Compound & Space group & System & Theory & Remark & Result \\
\hline
tetragonal calcium nickel nitride & No. 131 & nitrogen-site boron (B_N), 1-in-8 replacement & HSE & - & density of electronic states g(E) within roughly 0.4 eV on either side of the Fermi level 0.292 states/eV per atom \\
rhombohedral MnGe3I8 & No. 166 & - & r2SCAN with spin–orbit coupling & - & m_orb(Mn) for M ∥ [110] 0.020 Bohr magnetons; m_orb(Mn) for M ∥ [3 −3 −2] 0.020 Bohr magnetons \\
Na4NiF6 & R-3c & - & r2SCAN+U & - & paramagnetic Curie temperature θp -0.77 K \\
trigonal dizirconium carbide & No. 162 & - & r²SCAN & - & cell volume per atom 17.0 Å³ per atom \\
Sn4GeTe5 & I4 & electrons & r2SCAN with spin–orbit coupling & The undoped crystal's own electrons and holes change the coefficient by 10 μV/K or more up to 10¹⁹ per cm³ at 600 K and up to 10²⁰ at 900 K, and the second set's often at heavier doping and lower temperature too. Those values, of which some even have their sign reversed, hang on the gap, and on giving electrons and holes the same relaxation time. r2SCAN usually makes a gap too narrow. HSE06 gives these bands a gap of 0.35 eV & maximum power factor divided by relaxation time at room temperature with a Seebeck coefficient magnitude of at least 100 μV/K 11 ×10¹⁰ W/(m K² s) \\
rhombohedral InGaO3 & No. 148 & indium-site tin (Sn_In), in the growth environment that most promotes this defect & r2SCAN with HSE06 band edges & - & E_form at the VBM (q = +1) -3.10 eV; E_form at the VBM (q = 0) 0.30 eV \\
Ni3AuSn2 & P6/mmm & - & r2SCAN+rVV10 & - & calculated VBM–CBM gap 0.00 eV \\
CdZnS2 & Pmc21 & - & r²SCAN & - & Froehlich coupling parameter of the electron polaron 0.565; conduction-band polaron binding energy 22 meV; electron effective mass including polaronic renormalisation 0.20 m_0; hole polaron coupling constant (Froehlich alpha) 1.22; stabilisation energy of the hole polaron 48 meV; effective longitudinal optical phonon frequency 38 meV \\
cubic Mn2Pd6B & No. 225 & - & r²SCAN & - & mean net atomic charge of Mn from Bader analysis 0.97 e; mean net atomic charge of Pd from Bader analysis -0.39 e; mean net atomic charge of B from Bader analysis 0.38 e \\
monoclinic FeCo6 & No. 12 & - & r²SCAN & - & mass density 8.78 g/cm³; cohesive energy (E_coh) 4.75 eV atom⁻¹; DOS at EF 0.85 per eV per atom \\
trigonal BaVTeO6 & No. 163 & - & r²SCAN & - & ratio of bulk to shear moduli (K/G) 2.38; longitudinal acoustic velocity 5.47 km/s; transverse sound velocity 2.84 km/s; average elastic wave velocity vm 3.17 km/s; ΘD 384 K; minimum lattice contribution to the thermal conductivity 1.0 W/mK \\
Fe2RuIr6 & P-1 & - & r²SCAN & - & N(EF) 0.96 per eV per atom \\
WSeS on Mo0.75W0.25Se2 & - & - & r2SCAN+rVV10 & - & E_bind 17.47 meV/Å^2; d_interlayer 3.467 Å; interface dipole (ID) 0.024 eV \\
orthorhombic Rb2H2Cl3F & No. 42 & - & r²SCAN & - & conduction-band effective mass along a 0.47 m_0; electron effective mass along the b axis 0.48 m_0; me* along c 0.48 m_0 \\
trigonal Ba3PaZr2O9 & No. 164 & - & r²SCAN & - & magnetic moment 0.07 Bohr magnetons per atom \\
NiAs2O4 & P42/mbc & - & r2SCAN+U & - & frequency of the highest phonon mode 826 cm⁻¹; ⟨ωph⟩ 350 cm⁻¹; ΘD from the first moment of the phonon DOS 671 K; largest frequency gap in the phonon band structure 64 cm⁻¹; vibrational zero-point energy 65.0 meV per atom; specific heat at constant volume at 298 K 0.493 J/(g K) \\
orthorhombic ordered Ta0.5Nb0.5MoCN & No. 25 & - & r²SCAN & - & unscreened plasma frequency ωp from the r²SCAN functional 2.42 eV; r2SCAN square-wire resistivity ρ (w = 8 nm, T = 300 K) 39.5 uOhm cm; phonon-limited resistivity at 77 K from the Ziman formula (r2SCAN) 1.43 uOhm cm; Drude momentum relaxation time at room temperature calculated with r²SCAN 39.4 fs; temperature coefficient of resistivity (TCR) due to electron-phonon scattering at room temperature, calculated with r2SCAN 0.497 % per K; resistivity ratio of the least conductive to the most conductive direction at the r2SCAN level 1.74 \\
Al0.875Ga0.125P0.75Sb0.25/Ga0.0625Al0.9375As interface (substrate: AlAs0.625P0.375(001)) & - & - & HSE06 with spin–orbit coupling & - & Ec(second layer) - Ec(first layer) 0.141 eV; Ev(first layer) - Ev(second layer) 0.231 eV; calculated energy gap of the first layer 1.50 eV; calculated energy gap of the second layer 1.87 eV \\
monoclinic K3LaEr2S6 & No. 12 & - & r2SCAN+rVV10 & 4f levels left out & E above hull 10 meV per atom; mass density 4.15 g/cm³ \\
monoclinic Cu2ZnSnSe3S & No. 8 & temp. 300 K & r²SCAN & - & phonon frequency below which 50% of the heat is carried for a grain size of 100 nm 46 cm⁻¹; phonon frequency below which 90% of the heat is carried for a grain size of 100 nm 87 cm⁻¹ \\
rhombohedral Ca2AuN & No. 160 & - & r²SCAN & - & C11 105 GPa; C12 41.5 GPa; C13 35.5 GPa; C33 113 GPa; C44 29.5 GPa; C14 0.4 GPa \\
rhombohedral AlGeSe & No. 166 & - & HSE06 with spin–orbit coupling & - & undoped conductivity σ along lattice vector a divided by scattering time τ at 600 K 5.7e-05 ×10¹⁸ per Ω m s; undoped conductivity σ along lattice vector a divided by scattering time τ at 900 K 0.0057 ×10¹⁸ per Ω m s; undoped electrical conductivity over relaxation time along the c axis at 600 K 1.2e-05 ×10¹⁸ per Ω m s; undoped electrical conductivity over relaxation time along the c axis at 900 K 0.0013 ×10¹⁸ per Ω m s \\
tetragonal ordered Mo0.375W0.625 & No. 119 & cell parameters taken from Nb3W5 & HSE & - & calculated VBM–CBM gap 0.00 eV \\
Cu4Zr7S16 & R3m & Al on Zr's site, site 3a at 0 0 0.81, in the growth that favours it most & r2SCAN with HSE06 band edges & further charges may be stable & E_form at the VBM (q = +1) 1.46 eV; E_form at the VBM (q = -1) 1.59 eV \\
triclinic Sc5Ir3 & No. 2 & neutral iridium self-interstitial (Ir_i), scandium-rich, 32 atoms/cell & HSE & doubtful: it includes the strain energy of another functional's geometry & defect formation energy 1.83 eV \\
RbCaScCl6 & P-31c & - & HSE & - & calculated VBM–CBM gap 5.91 eV \\
cubic CuBr (110)/cubic GaN (110) & - & - & r2SCAN+rVV10 & - & ideal work of separation 0.83 J/m^2; minimum interfacial distance 1.85 Å; dipole-induced potential shift at the interface 1.15 eV \\
rhombohedral Rb2HgZr3O8 & No. 160 & - & r2SCAN shifted to the HSE06 gap & - & n(0) 1.87; electronic dielectric constant 3.48; index of refraction n for 589 nm light 1.91; double refraction at long wavelengths 0.182; birefringence at a wavelength of 589 nm 0.208; Abbe number 27 \\
γ-Au5Zn8 & No. 217 & - & r²SCAN & - & N(EF) 0.12 per eV per atom \\
monoclinic LaY15O24 & No. 5 & hole-type charge carriers & r2SCAN with spin–orbit coupling & The holes are so heavy that they may hop rather than move in bands, which the calculation assumes & maximum PF/τ at room temperature 8.0 ×10¹⁰ W/(m K² s); maximum PF/τ at 600 K 11 ×10¹⁰ W/(m K² s); maximum PF/τ at 900 K 12 ×10¹⁰ W/(m K² s) \\
monoclinic ScSeO3Cl & No. 11 & - & r²SCAN & doubtful & hole conductivity effective mass (directional harmonic mean) 2.040 m_0 \\
triclinic Y6CoI10 & No. 2 & neutral antisite yttrium on the iodine sublattice (Y_I) (site 3 of 5), 34-atom cell, chemical potentials of the pure elements & PET-OMat-S+D3(BJ) (machine-learned potential) & - & defect formation energy 4.45 eV \\